marcasite-type chromium diantimonide was studied in DFT-PBEsol, where its conventional cell volume equals 131.4 Å³ and its number of atoms in the cell equals 6.
Within LAK, B3 beryllium selenide is found to have a conventional cell volume of 140.6 Å³ and a number of formula units Z of 4.
Within rMS-RPBEl, B1 cadmium oxide is found to have a conventional cell volume of 108.9 Å³ and a number of formula units Z of 4.
GaIn2P3 in R3 was studied in DFT-r2SCAN, where its conventional cell volume (hexagonal axes, Z = 6) equals 857.9 Å³ and its volume per atom equals 23.83 Å³.
W2SSe3 in P-6m2 was studied in PBE+D3(BJ), where its conventional cell volume equals 230.7 Å³ and its number of formula units Z equals 2.
Within DFT-r2SCAN, SnPdLu in Pnma is found to have a conventional cell volume (12 atoms) of 253.0 Å³.
Within r²SCAN+rVV10, Sb3O6TeCl in Cm is found to have a conventional cell volume (Z = 2) of 492.6 Å³.
layered perovskite strontium pyroniobate in Cmc2_1 was studied in DFT-PBEsol, where its conventional cell volume equals 604.1 Å³ and its number of atoms in the cell equals 44.
Within DFT-PBEsol, corundum-type vanadium sesquioxide (remark: doubtful) is found to have a conventional cell volume (hexagonal axes, Z = 6) of 281.9 Å³.
Within r²SCAN+rVV10, SnTe in Pm-3m is found to have a conventional cell volume of 57.30 Å³, a number of formula units Z of 1 and a volume per atom of 28.65 Å³.
Within DFT-r2SCAN, Pt5Rh4 in I4/mmm is found to have a conventional cell volume of 262.6 Å³ and a number of formula units Z of 2.
Cs2TlI7 in I4/mmm was studied in r²SCAN+rVV10, where its conventional cell volume equals 1003 Å³ and its number of atoms in the cell equals 20.
tetragonal SnPtMn2 was studied in DFT-r2SCAN, where its conventional cell volume equals 131.9 Å³ and its number of atoms in the cell equals 8.
Within DFT-r2SCAN, CaGeSe2 in P4/mmm is found to have a conventional cell volume of 97.44 Å³ and a number of atoms in the cell of 4.
Within PET-OMat-S (machine-learned potential), InSc2N3 in P-3m1 is found to have a conventional cell volume (Z = 1) of 72.14 Å³.
NbHf4S8Te2 in P3m1 was studied in r²SCAN+rVV10, where its conventional cell volume equals 349.9 Å³ and its number of atoms in the cell equals 15.